DFT results

Within r2SCAN, AgPd2Y2 [No. 127] is found to have a volume of the unit cell of 214.4 Å³, a number of formula units Z of 2 and a volume per atom of 21.44 Å³.